Calculated properties

compound & symmetry & system & theory & result \\
\hline
Mg3Ni2Rh & P-3m1 & - & r2SCAN meta-GGA & elastic constant (C11) 204 GPa; elastic constant (C12) 66.8 GPa; elastic constant (C13) 55.3 GPa; elastic constant (C33) 218 GPa; elastic constant (C44) 55.6 GPa; elastic constant (C14) -16.8 GPa \\
Rb2Mg3CdF12 & R-3m & - & HSE06 hybrid DFT & sizes of the largest moments within atomic spheres (Cd) 0.35 μB; sizes of the largest moments within atomic spheres (F) 0.25 μB \\
Au$_3$Mg$_2$ & Fdd2 & - & r2SCAN meta-GGA & mean Bader basin volume (Mg) 5.7 Å³; mean Bader basin volume (Au) 25.4 Å³ \\
Ca$_4$P$_5$Pd$_5$ & Cmcm & - & Meep, on r2SCAN+rVV10 & wire-grid extinction ratio at 365 nm 19.1 dB; wire-grid transmittance at 365 nm 65 % \\
YSc5Au6 & Immm & - & r2SCAN meta-GGA & nearest neighbours (Sc–Au) 2.87 Å; nearest neighbours (Y–Au) 3.05 Å \\
As$_4$BeGeSiZn & I-4 & (110) surface, slab: large & the study of adsorption in HSE06+D4 (starting from r2SCAN's structures) & adsorption energy of CO by HSE06+D4 -0.94 eV \\
silver bismuth sulphide (AgBiS$_2$) & R-3m & - & r2SCAN meta-GGA & elastic constant (C11) 109 GPa; elastic constant (C12) 55.8 GPa; elastic constant (C13) 51.7 GPa; elastic constant (C33) 81.3 GPa; elastic constant (C44) 12.3 GPa; elastic constant (C14) -1.1 GPa \\
V3S4 & C2/m & - & r2SCAN meta-GGA & mean linear thermal expansion (100 K) 4.6 ppm/K; mean linear thermal expansion (200 K) 9.0 ppm/K; mean linear thermal expansion (300 K) 10.6 ppm/K; mean linear thermal expansion (400 K) 11.2 ppm/K; mean linear thermal expansion (500 K) 11.6 ppm/K; mean linear thermal expansion (700 K) 11.9 ppm/K \\
PoRb$_2$ & Fm-3m & - & r2SCAN shifted to the HSE06 gap+SOC & direct absorption at 589 nm 4.7 per μm; efficiency of an ideal solar cell 0.5 μm thick by direct absorption 22.3 % \\
NaBC$_6$H$_3$F$_5$ & P2$_1$ & holes & r2SCAN+SOC & Seebeck coefficient at 900 K (doping 1e+18 per cm³) 820 μV/K; Seebeck coefficient at 900 K (doping 1e+19 per cm³) 621 μV/K; Seebeck coefficient at 900 K (doping 1e+20 per cm³) 423 μV/K; Seebeck coefficient at 900 K (doping 1e+21 per cm³) 223 μV/K \\
In$_5$IrSc & P4/mmm & Mössbauer signal from 193Ir nuclei & r2SCAN meta-GGA & isomer shift against Ir metal (Ir) -0.83 mm/s \\
Sr4B2O6BrCl & P3m1 & on the lattice of Ba4B2O6BrCl & DD-r2SCANH & calculated band gap 6.50 eV \\